Computed values

Li4MnRhO6 (space group C2) by r2SCAN+U → effective hole mass 5° away from the [10−1] direction 2.7 m0, effective hole mass 5° away from the [101] direction 3.4 m0, effective mass of holes in the b direction 5.4 m0